Computed values

formula	symmetry	method	unit cell volume (Z = 4) [Å³]
HfTi2C3	C2/m	PET-MAD-S 1.6 (machine-learned potential)	263.7